Computed values

PET-OMat-S (machine-learned potential) predicts that Au2AgIn2Sn (P-4m2, No. 115) has a lowest zone-centre optic mode frequency (negative when imaginary) of 33.78 cm⁻¹.
r2SCAN predicts that Ta2Pd (P4/nmm, No. 129) (shear strain of +0.75% between the [001] and [100] directions) has a lowest zone-centre optic mode frequency (negative when imaginary) of 80.25 cm⁻¹.
vdW-DF2 predicts that VPt (P4/mmm) has a lowest zone-centre optic mode frequency (negative when imaginary) of 138.7 cm⁻¹.
r²SCAN+rVV10 gives GaSc3Se3Te3 (Pm, No. 6) a lowest zone-centre optic mode frequency (negative when imaginary) of 43.89 cm⁻¹.
SOGGA predicts that BaCoAsO6 (P312, No. 149) has a lowest zone-centre optic mode frequency (negative when imaginary) of 91.20 cm⁻¹.
PET-OMat-S (machine-learned potential) predicts that MnFe5Al4 (P4/mmm) has a lowest zone-centre optic mode frequency (negative when imaginary) of 103.0 cm⁻¹.
PBEsol predicts that Pd5Al (Pmmn) has a lowest zone-centre optic mode frequency (negative when imaginary) of 39.45 cm⁻¹.
MACE-MPA-0 (machine-learned potential) predicts that Pd2Pt2Al (C2/m, No. 12) has a lowest zone-centre optic mode frequency (negative when imaginary) of 78.96 cm⁻¹.
HSE06 predicts that La3AuS6 (P-1, No. 2) has a lowest zone-centre optic mode frequency (negative when imaginary) of 29.57 cm⁻¹.
PBEsol predicts that AgIr7 (P4/mmm) has a lowest zone-centre optic mode frequency (negative when imaginary) of 53.59 cm⁻¹.
PBEsol gives Al5NP4 (Imm2, No. 44) a lowest zone-centre optic mode frequency (negative when imaginary) of 104.4 cm⁻¹, a lattice thermal conductivity (κxx + κyy + κzz)/3 at room temperature of 25.77 W/m-K and an orientation-averaged phonon thermal conductivity at room temperature for isotopically pure material of 25.77 W/m-K.
HSE12s predicts that BaAu2Sn2 (I4/mmm, No. 139) (in the BaAu2Ga2 lattice) has a lowest zone-centre optic mode frequency (negative when imaginary) of 51.31 cm⁻¹.
MACE-MPA-0 (machine-learned potential) predicts that AgCuAl3 (I4mm) has a lowest zone-centre optic mode frequency (negative when imaginary) of 39.14 cm⁻¹.
r2SCAN predicts that SrCa2O3 (P-3m1, No. 164) has a lowest zone-centre optic mode frequency (negative when imaginary) of 121.3 cm⁻¹, a lattice thermal conductivity (κxx + κyy + κzz)/3 at room temperature of 9.745 W/m-K, a κL (⊥ c, 300 K) of 10.34 W/m-K, a lattice contribution to the c-axis thermal conductivity at room temperature of 8.556 W/m-K and an orientation-averaged phonon thermal conductivity at room temperature for isotopically pure material of 9.840 W/m-K.
PET-OMAD-S (machine-learned potential) gives Y3PdZn2 (P-3m1, No. 164) a lowest zone-centre optic mode frequency (negative when imaginary) of 58.96 cm⁻¹.
MACE-MPA-0 (machine-learned potential) gives InAlB2Sb4 (I-42m, No. 121) (remark: doubtful: it relaxed to a cell whose proportions differ from the given one's by over 8%) a lowest zone-centre optic mode frequency (negative when imaginary) of 63.79 cm⁻¹.
r2SCAN gives Hg2Cd3S3Te2 (R3m, No. 160) a lowest zone-centre optic mode frequency (negative when imaginary) of 15.89 cm⁻¹.
r²SCAN+D3(BJ) gives cinnabar (HgS) (P3_221, No. 154) (-1.6% (11-20) biaxial strain) a lowest zone-centre optic mode frequency (negative when imaginary) of 37.41 cm⁻¹.
r2SCAN gives BeCN2 (I-4m2, No. 119) a lowest zone-centre optic mode frequency (negative when imaginary) of 368.4 cm⁻¹, an average high-frequency dielectric constant of 3.493, a polarization-averaged long-wavelength refractive index of 1.869 and a signed birefringence (nε − nω) of 0.649.
PBEsol gives LaTaO4 (I4_1/amd, No. 141) a lowest zone-centre optic mode frequency (negative when imaginary) of 78.09 cm⁻¹, a lattice thermal conductivity (κxx + κyy + κzz)/3 at room temperature of 5.108 W/m-K, a κL (⊥ c, 300 K) of 4.414 W/m-K, a lattice contribution to the c-axis thermal conductivity at room temperature of 6.496 W/m-K and an orientation-averaged phonon thermal conductivity at room temperature for isotopically pure material of 5.110 W/m-K.
rVV10 predicts that ZrMo2O8 (C2/m, No. 12) (shear strain of +2.25% between the [100] and [010] directions) has a lowest zone-centre optic mode frequency (negative when imaginary) of 66.39 cm⁻¹.
PBEsol gives Pb6SnS7 (R-3m, No. 166) a lowest zone-centre optic mode frequency (negative when imaginary) of 25.80 cm⁻¹.
optB88-vdW predicts that beta-GaS (P63/mmc) (+3% uniaxial strain along [11-20]) has a lowest zone-centre optic mode frequency (negative when imaginary) of 28.64 cm⁻¹.
LDA predicts that NaSr2O6I (R-3) has a lowest zone-centre optic mode frequency (negative when imaginary) of 53.46 cm⁻¹.
PET-OMat-S+D3(BJ) (machine-learned potential) predicts that ordered In0.5Ga0.5Se (P3m1, No. 156) (shear strain of +3% between the [11-20] and [0001] directions) has a lowest zone-centre optic mode frequency (negative when imaginary) of 17.12 cm⁻¹.
r²SCAN+rVV10 predicts that ZrTiSe3Te (P3m1, No. 156) has a lowest zone-centre optic mode frequency (negative when imaginary) of 25.02 cm⁻¹.
r2SCAN predicts that CaMg5Se6 (C2/m, No. 12) (pressurized to 8 GPa) has a lowest zone-centre optic mode frequency (negative when imaginary) of 117.8 cm⁻¹, an average high-frequency dielectric constant of 5.762 and a polarization-averaged long-wavelength refractive index of 2.400.
PBEsol predicts that BeZnS2 (P3m1, No. 156) has a lowest zone-centre optic mode frequency (negative when imaginary) of 108.4 cm⁻¹, an average high-frequency dielectric constant of 5.705 and a polarization-averaged long-wavelength refractive index of 2.389.
HSE12s predicts that ordered Ge1.5Si1.5C (Pmm2, No. 25) (pressurized to 6 GPa) has a lowest zone-centre optic mode frequency (negative when imaginary) of 88.02 cm⁻¹.
LC-ωPBE predicts that BiNbO4 (C2/c, No. 15) (+2% (001) biaxial strain, out-of-plane dimension fixed) has a lowest zone-centre optic mode frequency (negative when imaginary) of -73.88 cm⁻¹.
HSE06 gives Rh2NiGe (P4/mmm, No. 123) a lowest zone-centre optic mode frequency (negative when imaginary) of 120.4 cm⁻¹.
PBEsol predicts that K3ClBr2 (P-3m1, No. 164) (pressurized to 2 GPa) has a lowest zone-centre optic mode frequency (negative when imaginary) of 69.25 cm⁻¹, an average high-frequency dielectric constant of 2.668, a polarization-averaged long-wavelength refractive index of 1.633 and a signed birefringence (nε − nω) of -0.003.